Compound, Symmetry, Method, Band gap pressure coefficient [meV/GPa], Calculated hydrostatic deformation potential of the gap (dE_g/dlnV) [eV], Calculated derivative of the smallest direct gap with respect to ln V [eV], K [GPa]
rhombohedral PtBa₂Se, R3̄m, r²SCAN+rVV10, -14.6, 0.61, 0.60, 41.4